DFT results

formula & space group & theory & unit cell volume (Z = 4) [Å³] \\
\hline
AuCdIn & F-43m & r²SCAN & 277.6 \\